DFT results

| formula | symmetry | functional | result |
|---|---|---|---|
| NbZr6 | R-3, no. 148 | HSEsol | unit-cell volume (hexagonal axes) 457.9 Å³; number of formula units Z 3 |
| MgO | Fm-3m, no. 225 | revTPSS | unit-cell volume (Z = 4) 75.53 Å³; volume per atom 9.441 Å³ |